Calculated properties

PBEsol+DMFT at 600 K with a fixed double counting, paramagnetic predicts that Hf₂MoIn (space group Fm3̄m) (double counting: fixed, bands: pbesol, kelvin: 600) has an energy gap from paramagnetic DMFT of 0.0 eV, a m*/m_DFT from DMFT of 1.02, a γ per formula unit (DMFT) of 5.3 mJ/(mol K²), a DMFT long-time local moment along one axis in the paramagnetic state, maximum over sites of 0.03 Bohr magnetons and a maximum DMFT instantaneous local moment √⟨m_z²⟩ of 1.60 Bohr magnetons.